Calculated properties

We ran DFT-r2SCAN on Co1 Ga2 Pt1 (P4/mmm) and found that its nearest-neighbour bond length d(Co–Ga) is 2.50 Å and its nearest-neighbour bond length d(Pt–Ga) is 2.67 Å.
When C13H14N4O4 (P-1) is calculated with r²SCAN+rVV10 shifted to the HSE06 gap, the 589 nm refractive index along an indicatrix axis inclined at 28° to b is 1.53, the RI at 589 nm (vibration direction 24° from a) is 1.95 and the refractive index at 589 nm at 41° to the c axis is 1.99.
When Pb4Zn2Si3O11(SO4) (P21) is calculated with DFT-r2SCAN, the C11 is 101 GPa, the C12 is 28.1 GPa, the C13 is 39.1 GPa, the C22 is 79.2 GPa, the C23 is 38.3 GPa and the C33 is 104 GPa.
When Ni6 Pt1 Rh1 (P4/mmm) is calculated with r²SCAN + spin-orbit coupling, the local orbital moment on Pt for spin quantisation along the a axis is 0.112 Bohr magnetons.
When neutral V_Al in tau7-Fe2Al3Si3 (Wyckoff 4e, x = 0.49, y = 0.05, z = 0.17, aluminum-rich growth conditions) is calculated with DFT-r2SCAN (remark: ends as Si on Al's site beside a vacancy of Si), the defect formation energy is 1.04 eV.
We ran DFT-r2SCAN on anti-Ruddlesden–Popper Ca4As2O (I4/mmm) and found that its average on-site force constant of Ca is 92 N/m, its average on-site force constant of As is 81 N/m and its average on-site force constant of O is 133 N/m.
When tetragonal calcium tungstate is calculated with DFT-r2SCAN, the C16 is -18.6 GPa.
We ran DFT-r2SCAN on Cu3AsSe3S (R3m) and found that its length of lattice vector a is 7.777 Å, its c is 9.439 Å, its theoretical density is 5.386 g cm⁻³, its average nearest-neighbor distance is 2.317 Å, its d_min(Cu–first shell) is 2.252 Å and its largest Cu–ligand distance in the first coordination shell is 2.392 Å.
We ran DFT-r2SCAN on Au1 Hf1 Zn2 (P4/mmm) and found that its ε2 at 0.5 eV excluding the intraband (Drude) term is 44, its ε2 at 0.75 eV excluding the intraband (Drude) term is 34, its ε2 at 1 eV excluding the intraband (Drude) term is 24, its ε2 at 1.25 eV excluding the intraband (Drude) term is 20, its ε2 at 1.5 eV excluding the intraband (Drude) term is 16 and its ε2 at 2 eV excluding the intraband (Drude) term is 8.9.
When a (010)-oriented In2 N4 Sc1 Y1 surface (P2_1/m) (film 8.3 angstroms in thickness) is calculated with HISS, the computed band gap is 1.29 eV.
We ran r²SCAN with HSE06 band edges on Si on B's site in Ba2(BO3)Br (P-3m1) and found that its donor level (+1/0) above Ev is 2.94 eV, its donor level (+1/0) below Ec is 1.95 eV, its acceptor level (0/-1) above Ev is 3.68 eV and its acceptor level (0/-1) below Ec is 1.21 eV.
We ran r²SCAN + spin-orbit coupling on orthorhombic cadmium diphosphide and found that its Seebeck coefficient along a at zero doping and T = 900 K is 73 uV/K, its undoped thermopower at 900 K with ∇T along b is -114 uV/K and its undoped c-axis Seebeck coefficient at 900 K is -281 uV/K.
We ran r²SCAN+D3(BJ) on Sb2 Se5 Sn1 (P1) and found that its length of lattice vector a is 6.546 Å, its b is 6.846 Å, its c is 7.013 Å, its theoretical density is 4.705 g cm⁻³, its average nearest-neighbor distance is 2.561 Å and its d_min(Sn–first shell) is 2.545 Å.
When N4 Ti5 Zr1 (C2/m) is calculated with DFT-r2SCAN, the ε2 at 3 eV excluding the intraband (Drude) term is 12 and the ε2 at 5 eV excluding the intraband (Drude) term is 7.8.
When In1 Mo4 S8 (F-43m) is calculated with DFT-r2SCAN, the volume is 18.9 Å³/atom.
We ran r²SCAN+rVV10 and r²SCAN on Ag2SiTe3 (Cmc21) and found that its dominant Raman mode frequency is 135 cm-1, its area percentage of the strongest Raman peak is 23, its Raman scattering efficiency S of the strongest mode is 8700 ×10⁻⁹ per cm per sr, its differential Raman cross section per unit volume summed over all lines is 38000 ×10⁻⁹ per cm per sr and its directionally averaged high-frequency permittivity is 10.17.
We ran r²SCAN+U+rVV10 on Cl5 Mn1 Sr1 (C2/c) and found that its magnitude of e²qQ/h at the Mn site is 7.97 MHz and its Mn NQR frequency ν_NQR (highest line) is 2.22 MHz.
When cubic AlAs(110) with a SiO2(100) [P4_12_12] overlayer is calculated with r²SCAN+rVV10, the shortest interfacial contact distance is 1.73 Å.
We ran r²SCAN+rVV10 on zincblende beryllium sulfide (F-43m) and found that its theoretical density is 2.37 g cm⁻³, its decomposition energy (negative if stable) is -1241 meV per atom and its cohesive energy of the solid is 4.71 eV/atom. When it is measured, the density is 2.36 g/cm³ (ZnS type) and the cohesive energy is 824 kJ/mol (heats of formation).
We ran r²SCAN+rVV10 on Cl2 F2 U1 (C2/m) and found that its volume is 21.9 Å³/atom.
We ran HSE06 + spin-orbit coupling on free carriers (electrons) in Cd4 Se3 Te1 (Pmm2) and found that its (PF/τ)_max (300 K) is 1.3 ×10¹⁰ W/(m K² s), its (PF/τ)_max (600 K) is 3.5 ×10¹⁰ W/(m K² s) and its (PF/τ)_max (900 K) is 6.3 ×10¹⁰ W/(m K² s).
We ran DFT-HSE06 on Mg2 Pt3 Sb3 Ta1 (Cc) and found that its computed band gap is 0.44 eV.
We ran rev-vdW-DF2 on CH4N2Se (P4/nmm) (pressure: 2 GPa) and found that its volume is 11.0 Å³/atom.
When the (111) surface of ErP (Fm-3m) (ending in half a plane of Er over P) is calculated with DFT-r2SCAN, the surface energy γ is 2.13 J m-2.
We ran r²SCAN+DMFT at 600 K with a fixed double counting, paramagnetic on As4 Ba2 Fe3 Ir1 (P4/nmm) and found that its computed paramagnetic-phase band gap from dynamical mean-field theory is 0.0 eV, its largest equal-time local moment along one axis in DMFT is 2.23 Bohr magnetons and its maximum persistent local moment μ_loc (one Cartesian component, paramagnetic DMFT) is 1.34 Bohr magnetons.
When Ba1 Ca2 F1 Ga1 O4 (I4/mcm) (-2% (001) biaxial strain) is calculated with DFT-HSE06, the out-of-plane strain ε⊥ for the (001) orientation is 0.998 %.
We ran PET-MAD-S 1.6 (machine-learned potential) on RbAgZrF6 (P312) and found that its lowest zone-centre optic mode frequency (negative when imaginary) is 27.93 cm-1.
When Fe1 S2 Tl1 (C2/m) is calculated with DFT-r2SCAN, the energy above the ground-state hull is 0.0 meV per atom, the cohesive energy of the solid is 3.74 eV/atom, the theoretical density is 5.49 g cm⁻³ and the formation energy E_f calculated with spin–orbit coupling (SOC) is -0.540 eV/atom. In experiments on Fe1 S2 Tl1 (raguinite), the density is 6.4 g/cm³.
We ran DFT-r2SCAN on Hf1 Ni1 O4 (P2/c) and found that its volume is 9.9 Å³/atom.
We ran DFT-r2SCAN on Gd3Cu2CmO8 (P4mm) and found that its size of the spin moment per gadolinium atom with spin-orbit interaction included is 6.82 Bohr magnetons, its size of the spin moment per copper atom with spin-orbit interaction included is 0.45 Bohr magnetons and its Cm-site μ_spin magnitude (incl. SO coupling) is 6.09 Bohr magnetons.
We ran r²SCAN+rVV10 on a-HfYLaAlOx (Hf:Y:La:Al = 48:25:18:9) (remark: a learned potential made the glass) and found that its dielectric constant (electronic part) is 4.13 and its total static dielectric constant is 21.2.
When KMn(SO4)2 (P-1) is calculated with r²SCAN+U, the magnetization M is 0.33 μ_B/atom.